Computed values

HfGeC₆ (P6₃mc, no. 186)
functional: r2SCAN, harmonic
upper-to-lower edge frequency ratio of the lowest phonon band gap (r2SCAN, 1 if no gap): 1.02
phonon zero-point energy computed with the r2SCAN functional: 91.9 meV per atom
vibrational entropy S_vib at 298 K (r2SCAN): 178.4 J/(mol K)